Simulation summary

YTiSi [P4/nmm]
functional: HSE06 hybrid DFT
unit cell volume (6 atoms): 122.6 Å³

Pd3Cu [#194]
functional: DFT (PBEsol)
unit cell volume (Z = 2): 110.8 Å³
volume per atom: 13.85 Å³